Calculated properties

With r²SCAN+rVV10, we obtain for monoclinic MnSbSe$_4$ (space group P2/m) a states at the Fermi level of 0.36 per eV per atom.
Calculations on cubic Cr$_4$CoCuS$_8$ (space group F-43m) with r2SCAN yield a states at the Fermi level of 0.51 per eV per atom.
Calculations on tetragonal Ga$_5$Mn$_2$ (space group P4/mbm) with r2SCAN yield a states at the Fermi level of 0.35 per eV per atom.
Calculations on HfTi2 (space group P6/mmm) with r2SCAN yield a states at the Fermi level of 0.57 per eV per atom.
Calculations on orthorhombic AlIn$_2$PdIr$_2$Zr$_3$ (space group Amm2) with r2SCAN yield a states at the Fermi level of 0.32 per eV per atom.
Calculations on triclinic Rh$_4$YLa$_6$ (space group P1) with r2SCAN yield a states at the Fermi level of 0.82 per eV per atom.
With r2SCAN, we obtain for rhombohedral Fe$_9$W$_2$Ta (space group R-3m) a states at the Fermi level of 0.83 per eV per atom.
Calculations on monoclinic Sn$_5$Al$_2$Sr$_5$ (space group C2/m) with r2SCAN yield a states at the Fermi level of 0.41 per eV per atom.
With r2SCAN, we obtain for tetragonal Sn$_3$Pt$_4$NiSr$_2$ (space group P-4m2) a states at the Fermi level of 0.50 per eV per atom.
With r2SCAN, we obtain for Y3Ir2PtIn3 (space group P-62m) a states at the Fermi level of 0.57 per eV per atom.
Calculations on monoclinic ruthenium monosilicide (space group P2$_1$/c) with r2SCAN yield a states at the Fermi level of 0.47 per eV per atom.
With r2SCAN, we obtain for CrAl3 (space group I4/mmm) a states at the Fermi level of 0.27 per eV per atom.
With r2SCAN, we obtain for triclinic Cu$_5$Pd$_4$Nb (space group P-1) a states at the Fermi level of 0.46 per eV per atom.
With r2SCAN, we obtain for tetragonal Sr$_3$BO$_5$ (space group I4/mcm) a states at the Fermi level of 0.44 per eV per atom.
Calculations on monoclinic Pd$_3$Sr$_3$Si (space group C2/m) with r2SCAN yield a states at the Fermi level of 0.40 per eV per atom.
With r2SCAN, we obtain for orthorhombic AuSc$_4$SbO (space group Cmcm) a states at the Fermi level of 0.35 per eV per atom.
With r2SCAN, we obtain for orthorhombic Al$_2$Cu$_3$La (space group Cmcm) a states at the Fermi level of 0.43 per eV per atom.
With r²SCAN+rVV10, we obtain for monoclinic Bi$_5$Pt$_2$Ba$_4$ (space group P2/m) a states at the Fermi level of 0.35 per eV per atom.
With r2SCAN, we obtain for monoclinic GaPt$_3$Mn$_2$ (space group C2/m) a states at the Fermi level of 0.24 per eV per atom.
Calculations on orthorhombic Zn$_3$CuHf$_3$ (space group Imm2) with r2SCAN yield a states at the Fermi level of 0.78 per eV per atom.
Calculations on triclinic TcCl$_4$F (space group P-1) with r²SCAN+rVV10 yield a states at the Fermi level of 0.33 per eV per atom.
Calculations on tetragonal Pt$_4$PdSr$_2$Sb$_3$ (space group P-4m2) with r2SCAN yield a states at the Fermi level of 0.50 per eV per atom.
Calculations on tetragonal SnZn$_2$Sb$_2$ (space group I4cm) with r²SCAN+rVV10 yield a states at the Fermi level of 0.22 per eV per atom.
Calculations on hexagonal AgCo$_6$P$_4$ (space group P-6m2) with r2SCAN yield a states at the Fermi level of 0.21 per eV per atom.